Computed values

We ran r²SCAN+rVV10 with HSE06 band edges on chromium on the tellurium site in TeO2 in #15 (Δμ at the growth limit of lowest defect ΔH_f) and found that its formation energy with Fermi level at valence band top (charge +2) is 1.94 eV, its formation energy with Fermi level at valence band top (charge +1) is 1.93 eV, its formation energy with Fermi level at valence band top (charge 0) is 2.58 eV, its formation energy with Fermi level at valence band top (charge -1) is 4.12 eV and its formation energy with Fermi level at valence band top (charge -2) is 8.02 eV.
We ran r²SCAN+U on LaGdCuTiO6 in P-1 and found that its volume is 12.0 Å³/atom.
When ZrNiGa in #189 is calculated with r2SCAN, the mean Bader basin volume (Zr) is 13.9 Å³, the mean Bader basin volume (Ni) is 16.4 Å³ and the mean Bader basin volume (Ga) is 16.4 Å³.
When Re2CN3 in #4 is calculated with r2SCAN, the net moment is 0.00 μB/atom.
When hexagonal Cr2AlC (0001) with a hexagonal Mg (0001) overlayer is calculated with r²SCAN+rVV10, the work of separation is 2.83 J/m², the shortest distance across is 2.61 Å and the contact potential is -0.869 eV.
We ran r2SCAN on Cu2Co2PtNi in #123 (biaxial ε_∥ = -0.5%, (001) plane) and found that its lattice constant a is 2.587 Å, its lattice constant c is 10.65 Å, its density is 11.62 g/cm³, its mean distance to the nearest neighbour is 2.510 Å, its shortest distance from Co to its first shell of neighbours is 2.533 Å and its longest distance from Co to its first shell of neighbours is 2.648 Å.
We ran HSE06 on SrBi4Fe4TiO15 in Cm and found that its theoretical band gap with spin-orbit coupling is 3.31 eV.
When the yttrium-yttrium pair (Y_Zr–Y_Hf) in ordered Hf0.5Zr0.5O2 in #7 (ordered mixed crystal) is calculated with PBE0, the binding energy (positive if they attract) (Y_Hf(0) + Y_Zr(0) → Y_Hf–Y_Zr(0)) is 0.53 eV and the binding energy (positive if they attract) (Y_Hf(-1) + Y_Zr(-1) → Y_Hf–Y_Zr(-2)) is -0.12 eV.
When C11H13NO3S in #2 is calculated with r²SCAN+rVV10 shifted to the HSE06 gap, the refractive index at long wavelengths is 1.76, the electronic permittivity is 3.11, the refractive index at 589 nm is 1.81, the birefringence at long wavelengths is 0.291, the birefringence at 589 nm is 0.352 and the Abbe number is 18.
When zircon-type PrVO4 is calculated with r2SCAN, the rms displacement along one axis at 0 K (Pr) is 0.032 Å, the rms displacement along one axis at 0 K (V) is 0.037 Å and the rms displacement along one axis at 0 K (O) is 0.062 Å.
We ran r2SCAN on a disordered solid solution of Cu2ZnSi0.75Ge0.25S4 in #31 and found that its volume is 18.1 Å³/atom.
We ran r2SCAN on Sc3FeZn2 in P4/mmm and found that its resistivity times mean free path along worst axis is 18.7 ×10⁻¹⁶ Ω m² and its spin polarisation of current is 28 %.
When Sr12Bi4PN3 in Im-3m is calculated with r²SCAN+rVV10, the energy of formation is -1.10 eV/atom.
We ran PBEsol on ordered Hf0.5Zr0.5NbGe in #107 and found that its lowest optical phonon at the zone centre (negative if imaginary) is 100.8 cm⁻¹.
We ran HISS on a (10-10)-oriented slab of Y3PTe2 (thickness ≈ 11 Å, indices referred to the ordered cell, S substituted for the outermost Te) and found that its theoretical band gap is 0.00 eV.
We ran PET-OMAD-S (machine-learned potential) on Pd8CuAu in Cmmm and found that its energy of formation is -0.04 eV/atom.